With a symmetry test for polarity (on r2SCAN+U's structure), we obtain for cubic FeAgK₂F₆ (space group Fm3̄m) an ideal switching field of 0.0 MV/cm.

With a symmetry test for polarity (on r2SCAN+rVV10's structure), we obtain for monoclinic K₂C₂O₄·H₂O (space group C2/c) an ideal switching field of 0.0 MV/cm.

Calculations on orthorhombic BiLiTe₂ (space group Fdd2) with a switching path (energies and Berry phases in r2SCAN+D4) yield an ideal switching field of 1.1 MV/cm.

Calculations on AlO(OH) (space group Pmn21) with a switching path (energies and Berry phases in r2SCAN+rVV10) yield an ideal switching field of 10.4 MV/cm.

With a switching path (energies and Berry phases in r2SCAN+rVV10), we obtain for orthorhombic AgLiBr₂ (space group Pmc2₁) an ideal switching field of 51.8 MV/cm.

With a switching path (energies and Berry phases in r2SCAN), we obtain for monoclinic ZnTl₂I₄ (space group P2₁) an ideal switching field of 3.8 MV/cm.

Calculations on triclinic CuI₇ (space group P1) with a switching path (energies and Berry phases in r2SCAN+rVV10) yield an ideal switching field of 3.8 MV/cm.

Calculations on ZnFe2GeO6 (space group R3) with a switching path (energies and Berry phases in r2SCAN+U) yield an ideal switching field of 33.1 MV/cm.

With a switching path (energies and Berry phases in r2SCAN), we obtain for rhombohedral TaFeMn₂O₆ (space group R3) an ideal switching field of 15.3 MV/cm.

With a switching path (energies and Berry phases in r2SCAN), we obtain for AgCd2IO6 (space group R3) an ideal switching field of 22.5 MV/cm.

Calculations on Pb2DyTaO6 (space group C2/c) with a symmetry test for polarity (on r2SCAN's structure) yield an ideal switching field of 0.0 MV/cm.

Calculations on rhombohedral GaO₂H (space group R3m) with a switching path (energies and Berry phases in r2SCAN+D4) yield an ideal switching field of 8.7 MV/cm.

With a switching path (energies and Berry phases in r2SCAN+U), we obtain for rhombohedral FeAgLi₂F₆ (space group R3) an ideal switching field of 32.4 MV/cm.

With a symmetry test for polarity (on r2SCAN+D4's structure), we obtain for orthorhombic BiSeBr (space group Pnma) an ideal switching field of 0.0 MV/cm.

With a switching path (energies and Berry phases in r2SCAN+D4), we obtain for TiO(OH)2 (space group Amm2) an ideal switching field of 16.3 MV/cm.

Calculations on tetragonal NbLi₂NaSe₄ (space group I4̄2m) with a symmetry test for polarity (on r2SCAN+rVV10's structure) yield an ideal switching field of 0.0 MV/cm.

Calculations on rhombohedral ZnAgLuS₃ (space group R3m) with a switching path (energies and Berry phases in r2SCAN) yield an ideal switching field of 17.3 MV/cm.

With a symmetry test for polarity (on r2SCAN+rVV10's structure), we obtain for TlCl3 (space group I4/mmm) an ideal switching field of 0.0 MV/cm.

With a switching path (energies and Berry phases in r2SCAN), we obtain for alpha-CdP₂ an ideal switching field of 64.2 MV/cm.